DFT results

We ran r2SCAN meta-GGA on liberite (lithium beryllium silicate) (temperature: 600 K) and found that its median mean free path of heat-carrying phonons is 31 nm, its median heat-carrier speed is 4.9 km s⁻¹ and its τ_median of heat-conducting phonons is 5.5 ps.